compound & symmetry & functional & result \\
\hline
Zn2SCl2 & I-4m2 & r2SCAN+D4 & conventional cell volume (10 atoms) 223.7 Å³ \\
Hf4Os5Si & P4/mmm & DFT (r2SCAN) & conventional cell volume 162.0 Å³; number of atoms in the cell 10 \\
NaLiBa$_{2}$Nb$_{4}$O$_{12}$ & #139 & SevenNet-l3i5 (machine-learned potential) & conventional cell volume 542.9 Å³; number of formula units Z 2 \\
TiNb$_{2}$WN$_{4}$ & #25 & rVV10 & conventional cell volume (Z = 1) 85.30 Å³ \\